DFT results

Crystal  Symmetry  Method  Lowest optical phonon frequency at Γ (imaginary shown as negative) [1/cm]  Mean electronic dielectric constant ε_∞  Orientationally averaged refractive index in the long-wavelength limit  Extraordinary minus ordinary refractive index
SnGeSiO6  P312, trigonal  r²SCAN+D3(BJ)-ATM  217.1  3.824  1.956  -0.034